First-principles data

According to DFT-PBE, DyPtAuIn [R-3m] has a heat of formation of -0.81 eV per atom.
According to r2SCAN+rVV10, CsPbBiS3 [P3m1] has a heat of formation of -0.84 eV per atom.
At the r2SCAN+rVV10 level, LiTl2YCl6 [Fm-3m] shows a heat of formation of -2.01 eV per atom.
At the r2SCAN+rVV10 level, Cs2GeS4 [C2/m, monoclinic] shows a heat of formation of -1.01 eV per atom.
At the PET-OMat-S (machine-learned potential) level, CsI [Fm-3m, cubic] shows a heat of formation of -1.67 eV per atom. In experiments on CsI (Pm-3m), the formation enthalpy is -346.6 kJ/mol (298 K).
According to DFT-r2SCAN, BaThF6 [P-6m2] has a heat of formation of -4.30 eV per atom.
According to DFT-r2SCAN, BaPa2O6 [P6_3/mmc, hexagonal] has a heat of formation of -3.77 eV per atom.
At the DFT-r2SCAN level, Ca7Mg6Si14 [P6/mmm, hexagonal] shows a heat of formation of -0.34 eV per atom.